Simulation summary

DFT-r2SCAN predicts that BaCuF₅ (Immm) has a highest lattice vibrational frequency of 681 cm-1, a maximum ωLO(Γ) of 678 cm-1, a first moment of the normalized phonon density of states of 258 cm-1, a Debye temperature from the mean phonon frequency of 495 K, a maximum phonon gap of 100 cm-1 and a zero-point energy of 47.9 meV atom⁻¹.

r2SCAN+rVV10 gives NdZn(110) on top of HfB₂(101̄1) a separation work of 2.92 J m-2, a minimum distance across the interface d_min of 2.21 Å and a contact potential difference Φ(NdZn) − Φ(HfB₂) of -1.00 eV.